Fe1 Hf1 Ru1 Sc1 in P4mm by r²SCAN -> Ru 4d orbital occupancy per atom 7.5, occupied Ru 4d band centre relative to EF -2.29 eV
MnPuCl6 in C2/m by r2SCAN+U+rVV10 shifted to the HSE06 gap -> calculated absorption onset relative to the band gap 0.16 eV, ideal PCE at 0.5 μm absorber thickness (direct transitions only) 20.6 %